Computed values

Q: What does PBEsol+SOC give for Ta4NbRh (space group Cmmm)?
A: The electrical resistivity at 300 K is 13.0 μΩ-cm.